- zirconium monogermanide (Cmcm): SCAN volume of the unit cell 148.9 Å³, number of formula units Z 4
- Li3Ni3MnO8 (P-1): r2SCAN+U unit cell volume 134.8 Å³, number of formula units Z 1
- NbTeS4 (C2/m): HSE06+D3(BJ) conventional cell volume 248.1 Å³, number of atoms in the cell 12
- Cd3SeSTe (C2221): r²SCAN cell volume V 710.5 Å³, number of atoms in the cell 24
- Ba3Nb2O7 (I4/mmm): r²SCAN unit cell volume (24 atoms) 362.9 Å³, volume per atom 15.12 Å³
- Pd4NiIr (Amm2): GGA-PBEsol cell volume V (12 atoms) 167.0 Å³
- Mn2TiO5 (Cmc21): HSE volume of the conventional unit cell 361.9 Å³, number of formula units Z 4
- RuY2LiO6 (C2/m): SevenNet-l3i5 (machine-learned potential) unit cell volume (Z = 2) 238.4 Å³
- In2PBi (I-42d): LDA cell volume V (Z = 4) 481.4 Å³
- Mo2SrBaO8 (Pm): r²SCAN volume of the unit cell 196.3 Å³, number of formula units Z 1
- TiTaH7As4O18 (P1): r²SCAN unit-cell volume (31 atoms) 341.3 Å³, volume per atom 11.01 Å³
- MnSr2SeO6 (I4/m): r²SCAN (remark: not the ground state) volume of the conventional unit cell 235.9 Å³, number of formula units Z 2, volume per atom 11.80 Å³